Simulation summary

- TaVN2 (space group P3m1): PET-OMat-S (machine-learned potential) unit cell volume 138.4 Å³, number of formula units Z 3
- cubic gallium monoarsenide: DFT (PBEsol) volume of the unit cell (8 atoms) 184.3 Å³
- Hg$_{2}$Zn$_{2}$S$_{3}$Se (space group Cm, no. 8): SevenNet-0 (machine-learned potential) cell volume V 390.3 Å³, number of atoms in the cell 16, volume per atom 24.39 Å³
- Ga$_{4}$AlAs$_{2}$P$_{2}$Sb (space group Cm, no. 8): GFN1-xTB (tight binding) cell volume 474.3 Å³, number of formula units Z 2
- FeCoNi6 (space group R-3m): DFT (PBEsol) unit-cell volume (hexagonal axes, 24 atoms) 254.7 Å³
- Zn$_{2}$ThSiN$_{4}$ (space group I$\bar{4}$2m, no. 121): HSE06 hybrid DFT volume of the unit cell (Z = 2) 191.0 Å³, volume per atom 11.94 Å³
- Ti3Mo2Ge3C8 (space group P3m1): HSE06 hybrid DFT unit cell volume 200.2 Å³, number of atoms in the cell 16
- BaSrTi2O6 (space group Fm-3m): DFT (PBE) unit cell volume 507.9 Å³, number of atoms in the cell 40
- Ti$_{2}$RuZn (space group P4/mmm, no. 123): MS1 unit-cell volume 59.29 Å³, number of formula units Z 1
- NH$_{4}$ScF$_{4}$ (space group Pnma, no. 62): r2SCAN+rVV10 conventional cell volume 828.8 Å³, number of atoms in the cell 80
- CsCuS$_{6}$ (space group P$\bar{1}$, no. 2): vdW-DF-cx unit-cell volume (32 atoms) 781.4 Å³
- Heusler LiAg$_{2}$In (space group Fm$\bar{3}$m, no. 225): r2SCAN meta-GGA unit cell volume (16 atoms) 284.2 Å³, volume per atom 17.76 Å³